DFT results

When Sc<sub>2</sub>Sn [Pnma, orthorhombic] is calculated with DFT (r2SCAN), the net moment is 1.90 μB/formula unit.

We ran DFT (r2SCAN) on HfMnGe [Pnma, orthorhombic] and found that its net moment is 0.00 μB/formula unit.

We ran DFT (r2SCAN) on Y<sub>6</sub>MoSb<sub>2</sub> [P-62m, hexagonal] and found that its net moment is 0.79 μB/formula unit.

When MnAuHg [I4mm, tetragonal] is calculated with DFT (r2SCAN), the net moment is 4.48 μB/formula unit.

When CaAgCoF<sub>6</sub> [P2<sub>1</sub>2<sub>1</sub>2<sub>1</sub>, orthorhombic] is calculated with r2SCAN+U, the net moment is 0.00 μB/formula unit.

We ran DFT (r2SCAN) on Gd<sub>4</sub>FeO<sub>4</sub>Se<sub>4</sub> [C2/m, monoclinic] and found that its net moment is 0.00 μB/formula unit.

We ran WC on RhCo<sub>3</sub>Ag<sub>3</sub>Cu [P-4m2, tetragonal] (remark: another spin order may be lower) and found that its net moment is 5.93 μB/formula unit.

We ran DFT (r2SCAN) on SiPN<sub>3</sub> [Cm, monoclinic] and found that its net moment is 0.00 μB/formula unit.

When CsNi<sub>6</sub>Pd<sub>9</sub>S<sub>2</sub> [P-3, trigonal] is calculated with DFT (r2SCAN) (remark: the magnetic order is undecided), the net moment is 7.61 μB/formula unit.

We ran r2SCAN+rVV10 on Ag<sub>2</sub>ZrBr<sub>6</sub> [P-31m, trigonal] and found that its net moment is 0.00 μB/formula unit.

When chalcopyrite ZnGeP<sub>2</sub> is calculated with r2SCANh, the net moment is 0.00 μB/formula unit.

We ran DFT (PBE) on BaO [Cmcm, orthorhombic] and found that its net moment is 0.00 μB/formula unit.

We ran DFT (r2SCAN) on Y<sub>9</sub>C [R-3m, rhombohedral] (remark: the magnetic order is undecided) and found that its net moment is 3.49 μB/formula unit.

We ran PBE+U on NaPbFe<sub>2</sub>F<sub>9</sub> [C2/c, monoclinic] and found that its net moment is 0.00 μB/formula unit.

We ran hybrid DFT (HSE06) on AgAl<sub>5</sub>S<sub>8</sub> [P4<sub>3</sub>32, cubic] and found that its net moment is 0.00 μB/formula unit.

When Ca<sub>5</sub>FeSi<sub>6</sub>O<sub>18</sub> [P-1, triclinic] is calculated with DFT (r2SCAN) (remark: the magnetic order is undecided), the net moment is 4.00 μB/formula unit.